Calculated properties

With optB88-vdW, we obtain for Sr2TeI2 (space group P-3m1) a formation enthalpy of -2.04 eV/atom.
With r2SCAN, we obtain for In1 Si2 Sr2 (space group P4/mbm) an avg. Bader vol. (Sr) of 20.0 Å³, an avg. Bader vol. (In) of 33.2 Å³ and an avg. Bader vol. (Si) of 29.7 Å³.
Calculations on the N_Sn defect in Mg1 N2 Sn1 (space group I-42d) with r²SCAN with HSE06 band edges yield a (1+/0) donor level above the valence band of 2.02 eV and a (1+/0) donor level below the conduction band of 0.16 eV.
Calculations on Ag1 Ga4 Zn3 (space group C2/m) with r2SCAN yield an Ag 4d projected DOS at the Fermi level (states/eV per Ag atom) of 0.042, a Zn 3d projected DOS at the Fermi level (states/eV per Zn atom) of 0.009, a Ga 4s projected DOS at the Fermi level (states/eV per Ga atom) of 0.11 and a Ga 4p projected DOS at the Fermi level (states/eV per Ga atom) of 0.28.
With HSE06+SOC, we obtain for Zn0.6875Cd0.3125S/GaAs0.9375P0.0625 on MgS(110) (remark: this method failed a lab check: barrier for electrons) a conduction band offset (second layer relative to the first layer) of 0.228 eV.
Calculations on Ag1 Au3 In1 (space group P-1) (lattice parameters set to AgCu₃In values) with r2SCAN (remark: doubtful) yield a near-Fermi-level density of states (DOS, window half-width ≈ 0.2 eV) of 0.225 states/eV per atom.
Calculations on monolayer PtTeSe stacked on monolayer MoₓW₁₋ₓTe₂ (x = 0.75) with r²SCAN+rVV10 with HSE06 band edges (remark: this method failed a lab check: barrier for holes) yield a valence band offset (bottom layer relative to the top layer) of 0.397 eV.
With r²SCAN+rVV10, we obtain for As2 F14 H2 Pb1 (space group P-1) a lead electric field gradient (V_zz) of -6.30 ×10²¹ V/m², a quadrupole asymmetry parameter for lead of 0.12, an arsenic electric field gradient (V_zz) of 2.75 ×10²¹ V/m², a quadrupole asymmetry parameter for arsenic of 0.88, an absolute value of the nuclear quadrupole coupling constant of arsenic of 20.7 MHz and a highest NQR transition frequency for As of 11.6 MHz.